tetragonal TbB2C2 [P4/mbm, no. 127] was studied in DFT (r2SCAN) (remark: 4f moments left out), where its total magnetic moment per atom equals 0.00 μB/atom.
rhombohedral LiNbO3 [R-3, no. 148] was studied in hybrid DFT (HSE06), where its total magnetic moment per atom equals 0.00 μB/atom.
Within DFT (PBE), tetragonal Si5B2S [I-42m, no. 121] is found to have a total magnetic moment per atom of 0.00 μB/atom.
Within DFT (r2SCAN), RbSiH3 [P21/m] is found to have a total magnetic moment per atom of 0.00 μB/atom.
monoclinic Cd2AsCl2 [P21/c, no. 14] was studied in r2SCAN+rVV10, where its total magnetic moment per atom equals 0.00 μB/atom.
Within DFT (r2SCAN), monoclinic YS2 [P21/c, no. 14] is found to have a total magnetic moment per atom of 0.00 μB/atom.
tetragonal Li2LaPd2 [I4/mmm, no. 139] was studied in r2SCAN+rVV10, where its total magnetic moment per atom equals 0.00 μB/atom.
Within r2SCAN+rVV10, orthorhombic K2BaSrAs2 [Pmc21, no. 26] is found to have a total magnetic moment per atom of 0.00 μB/atom.